Simulation summary

We ran r²SCAN on VFe<sub>5</sub>Rh<sub>6</sub> (space group P2/m) and found that its unit cell volume is 161.4 Å³ and its number of formula units Z is 1. We ran r²SCAN on RaAl<sub>4</sub>O<sub>7</sub> (space group Pnma) and found that its unit cell volume is 659.0 Å³, its number of atoms in the cell is 48 and its volume per atom is 13.73 Å³. We ran SevenNet-0 (machine-learned potential) on W<sub>5</sub>Cr<sub>4</sub> (space group I4/mmm) and found that its unit cell volume is 258.8 Å³ and its number of atoms in the cell is 18. We ran rev-vdW-DF2 on α-MoTe<sub>2</sub> and found that its unit cell volume (Z = 2) is 153.8 Å³. We ran r²SCAN on Pd (space group Cmcm) and found that its unit cell volume (8 atoms) is 119.6 Å³ and its volume per atom is 14.95 Å³. We ran GGA-PBE on In<sub>3</sub>Li<sub>5</sub>O<sub>4</sub> (space group Pm) and found that its unit cell volume (Z = 1) is 186.3 Å³. We ran PET-OMAD-S (machine-learned potential) on WHf<sub>2</sub>SnS<sub>8</sub> (space group C2/m) and found that its unit cell volume (Z = 2) is 525.0 Å³ and its volume per atom is 21.88 Å³. When Li<sub>2</sub>In<sub>5</sub>Ag (space group I4/mmm) is calculated with PET-OMat-S (machine-learned potential), the unit cell volume (16 atoms) is 353.0 Å³. When La2SnSe3 (space group P-4m2) is calculated with HSEsol, the unit cell volume is 157.3 Å³, the number of atoms in the cell is 6 and the volume per atom is 26.21 Å³. When Sc<sub>3</sub>RhAl<sub>3</sub>Sn<sub>2</sub> (space group P-62m) is calculated with PET-OMat-S (machine-learned potential), the unit cell volume (Z = 1) is 178.3 Å³. We ran PET-MAD-S 1.6+D3(BJ) (machine-learned potential) on CsRbCl<sub>2</sub> (space group P4/mmm) and found that its unit cell volume is 128.3 Å³ and its number of formula units Z is 1. When Cs<sub>5</sub>Pb<sub>3</sub>F<sub>15</sub> (space group R3m) is calculated with r2SCAN+rVV10, the unit cell volume (hexagonal axes, Z = 3) is 1372 Å³ and the volume per atom is 19.89 Å³. When TlCoCrF<sub>6</sub> (space group Cm) is calculated with r2SCAN+U, the unit cell volume is 555.5 Å³ and the number of formula units Z is 4. We ran r²SCAN on Li<sub>3</sub>Pd<sub>4</sub>Pb (space group I4/mmm) and found that its unit cell volume (Z = 2) is 235.7 Å³. We ran rVV10 on Ti<sub>2</sub>VSe<sub>6</sub> (space group C2/m) and found that its unit cell volume is 405.8 Å³ and its number of formula units Z is 2. When tetragonal SrSnO3 (space group I4/mcm) is calculated with HSE, the unit cell volume is 264.7 Å³ and the number of atoms in the cell is 20. When CuCd<sub>2</sub>InS<sub>4</sub> (space group Cm) is calculated with SCAN, the unit cell volume (16 atoms) is 368.8 Å³ and the volume per atom is 23.05 Å³. We ran LAK on B20 PtAl (space group P2<sub>1</sub>3) and found that its unit cell volume (Z = 4) is 118.0 Å³ and its volume per atom is 14.75 Å³. When Rh<sub>2</sub>VSn (space group I4/mmm) is calculated with r²SCAN, the unit cell volume is 122.2 Å³ and the number of formula units Z is 2. When Ca12Ti11Ge(BO3)24 (space group P-1) is calculated with r²SCAN, the unit cell volume (Z = 1) is 1248 Å³. We ran GGA-PBEsol on Zr<sub>2</sub>Nb<sub>2</sub>CoIrSi<sub>4</sub> (space group C222) and found that its unit cell volume is 318.4 Å³ and its number of atoms in the cell is 20. We ran r2SCAN0 on AgInSTe (space group I2<sub>1</sub>2<sub>1</sub>2<sub>1</sub>) and found that its unit cell volume (16 atoms) is 459.9 Å³. When SrAgSeBr (space group P4/nmm) is calculated with GGA-PBE, the unit cell volume is 214.0 Å³, the number of formula units Z is 2 and the volume per atom is 26.75 Å³. We ran r²SCAN on ThIrSn (space group P-62m) and found that its unit cell volume (Z = 3) is 204.3 Å³. We ran GGA-PBEsol on Mg<sub>2</sub>KInS<sub>4</sub> (space group I-42m) and found that its unit cell volume is 393.2 Å³ and its number of formula units Z is 2. When BaCeN<sub>2</sub> (space group R-3m) is calculated with r²SCAN, the unit cell volume (hexagonal axes) is 224.6 Å³ and the number of atoms in the cell is 12. When C<sub>4</sub>H<sub>14</sub>Cl<sub>2</sub>NO<sub>8</sub>Sm (space group P2<sub>1</sub>) is calculated with r2SCAN+rVV10, the unit cell volume is 607.2 Å³ and the number of formula units Z is 2. When Mn<sub>2</sub>VTe<sub>3</sub> (space group R3m) is calculated with GGA-PBE, the unit cell volume (hexagonal axes, Z = 3) is 421.0 Å³. When MoO<sub>2</sub> (space group Pnma) is calculated with HSE, the unit cell volume is 383.8 Å³, the number of atoms in the cell is 36 and the volume per atom is 10.66 Å³. When Hf<sub>2</sub>TiC<sub>3</sub> (space group P-3m1) is calculated with GGA-PBE, the unit cell volume is 71.11 Å³ and the number of atoms in the cell is 6. When HgSb<sub>2</sub>Se<sub>2</sub>Cl<sub>2</sub> (space group C2/m) is calculated with r²SCAN, the unit cell volume (Z = 2) is 413.0 Å³. We ran r2SCAN+rVV10 on wurtzite BP and found that its unit cell volume (4 atoms) is 46.39 Å³ and its volume per atom is 11.60 Å³.